DFT results

| Formula | Symmetry | Method | Remark | Conduction-band effective mass [mₑ] |
|---|---|---|---|---|
| Rb2CuAuF8 | Immm | DFT-r2SCAN | - | 4.20 |
| La2ReO5 | I4/m | DFT-r2SCAN | - | 4.40 |
| Mn2P2O7 | #14 | DFT-PBEsol | doubtful | 2.89 |
| BaYAgSSe2 | #63 | DFT-PBEsol | - | 0.60 |